At the r²SCAN level, Ca1 Hf3 N6 Zr2 (space group C2/m) shows a shear modulus of 168 GPa, a Young's modulus of 407 GPa, a Poisson ratio of 0.21, a density of 9.61 g/cm³, a hydrostatic bulk modulus of 233 GPa and a universal anisotropy index of 0.11.

At the r²SCAN level, Cu1 Si3 (space group R-3m) shows a density of 3.40 g/cm³, an energy above competing phases of 66 meV/atom, a cohesive energy of 4.43 eV/atom and a states at Fermi level of 0.19 per eV per atom.

According to HSE, a (011) slab of Fe2 O1 S2 Sr1 (space group Pmmn) (outermost layer FeS2, subsurface Sr, from the bulk band edges) has a surface ionization energy of 5.11 eV.

At the r²SCAN+rVV10 level, Al3 Cs1 S5 (space group P21/c) shows a mean Bader charge (Cs) of 0.85 e, a mean Bader charge (Al) of 2.35 e and a mean Bader charge (S) of -1.58 e.